Within r²SCAN, Mn3Co3B2 in Amm2, orthorhombic is found to have a crystal density of 7.46 g/cm³, an E_coh per atom of 4.81 eV/atom and an electronic DOS g(E_F) of 0.36 per eV per atom.